First-principles data

Ge10Te90 glass / r2SCAN with HSE06's shift (remark: a learned potential made the glass; this method failed a lab check: Tauc gap, between like materials) / calculated Tauc-plot optical bandgap: 0.588 eV
Ga29Te59S12 glass / r2SCAN with HSE06's shift (remark: a learned potential made the glass; this method failed a lab check: Tauc gap, between like materials) / calculated Tauc-plot optical bandgap: 0.790 eV
42.9Al2O3–37.1SiO2–20HfO2 glass (mol%) / r2SCAN with HSE06's shift (remark: a learned potential made the glass) / calculated Tauc-plot optical bandgap: 6.185 eV / refractive index n at λ = 633 nm: 1.704
As38Ge32Te30 glass / r2SCAN with HSE06's shift (remark: a learned potential made the glass; this method failed a lab check: Tauc gap, between like materials) / calculated Tauc-plot optical bandgap: 0.590 eV
amorphous Si94Zr6 oxynitride with 28% N / r2SCAN with HSE06's shift (remark: a learned potential made the glass) / calculated Tauc-plot optical bandgap: 4.82 eV / refractive index n at λ = 633 nm: 1.669
Sb44Se56 glass / r2SCAN with HSE06's shift (remark: a learned potential made the glass; this method failed a lab check: Tauc gap, between like materials) / calculated Tauc-plot optical bandgap: 1.166 eV
51.4TiO2–36.9GeO2–11.7Ta2O5 glass (mol%) / r2SCAN with HSE06's shift (remark: a learned potential made the glass) / calculated Tauc-plot optical bandgap: 4.432 eV / refractive index n at λ = 633 nm: 2.048
Al0.36Si0.34Y0.3O1.409N0.174 glass / r2SCAN with HSE06's shift (remark: a learned potential made the glass) / calculated Tauc-plot optical bandgap: 5.280 eV / refractive index n at λ = 633 nm: 1.756
85.7SnO2-9.7Ga2O3-4.6In2O3 glass (mol%) / r2SCAN with HSE06's shift (remark: a learned potential made the glass) / calculated Tauc-plot optical bandgap: 2.358 eV / refractive index n at λ = 633 nm: 2.029
Si0.56Al0.36Ba0.08O1.563N0.118 glass / r2SCAN with HSE06's shift (remark: a learned potential made the glass) / calculated Tauc-plot optical bandgap: 6.019 eV / refractive index n at λ = 633 nm: 1.566
33.3Ga2O3–40GeO2–26.7WO3 glass (mol%) / r2SCAN with HSE06's shift (remark: a learned potential made the glass) / calculated Tauc-plot optical bandgap: 4.41 eV / refractive index n at λ = 633 nm: 1.829
43.9Ta2O5–56.1WO3 glass (mol%) / r2SCAN with HSE06's shift (remark: a learned potential made the glass) / calculated Tauc-plot optical bandgap: 4.150 eV / refractive index n at λ = 633 nm: 2.046
Al0.38Zr0.36Hf0.26O1.164N0.431 glass / r2SCAN with HSE06's shift (remark: a learned potential made the glass) / calculated Tauc-plot optical bandgap: 3.833 eV / refractive index n at λ = 633 nm: 2.215
Ge38Se34S28 glass / r2SCAN with HSE06's shift (remark: a learned potential made the glass; this method failed a lab check: Tauc gap, between like materials) / calculated Tauc-plot optical bandgap: 1.676 eV
Ge44Te32Se24 glass / r2SCAN with HSE06's shift (remark: a learned potential made the glass; this method failed a lab check: Tauc gap, between like materials) / calculated Tauc-plot optical bandgap: 0.607 eV
amorphous Al38Zr35Si27 oxide / r2SCAN with HSE06's shift (remark: a learned potential made the glass) / calculated Tauc-plot optical bandgap: 5.472 eV / refractive index n at λ = 633 nm: 1.816
Si0.65Al0.21Y0.14O1.26N0.376 glass / r2SCAN with HSE06's shift (remark: a learned potential made the glass) / calculated Tauc-plot optical bandgap: 5.345 eV / refractive index n at λ = 633 nm: 1.739
53Al2O3–26P2O5–21Na2O glass (mol%) / r2SCAN with HSE06's shift (remark: a learned potential made the glass) / calculated Tauc-plot optical bandgap: 6.221 eV / refractive index n at λ = 633 nm: 1.542
Ge15Se68Te17 glass / r2SCAN with HSE06's shift (remark: a learned potential made the glass; this method failed a lab check: Tauc gap, between like materials) / calculated Tauc-plot optical bandgap: 1.354 eV
74SiO2–26CaO glass (mol%) / r2SCAN with HSE06's shift (remark: a learned potential made the glass) / calculated Tauc-plot optical bandgap: 6.554 eV / refractive index n at λ = 633 nm: 1.552
75.3HfO2–12.4Al2O3–12.4TiO2 glass (mol%) / r2SCAN with HSE06's shift (remark: a learned potential made the glass) / calculated Tauc-plot optical bandgap: 4.329 eV / refractive index n at λ = 633 nm: 2.057
76.5ZrO2–23.5Nb2O5 glass (mol%) / r2SCAN with HSE06's shift (remark: a learned potential made the glass) / calculated Tauc-plot optical bandgap: 4.409 eV / refractive index n at λ = 633 nm: 2.195
50La2O3–50Ta2O5 glass (mol%) / r2SCAN with HSE06's shift (remark: a learned potential made the glass) / calculated Tauc-plot optical bandgap: 5.092 eV / refractive index n at λ = 633 nm: 2.068
amorphous Si89Ca11 oxynitride with 27% N / r2SCAN with HSE06's shift (remark: a learned potential made the glass) / calculated Tauc-plot optical bandgap: 5.623 eV / refractive index n at λ = 633 nm: 1.644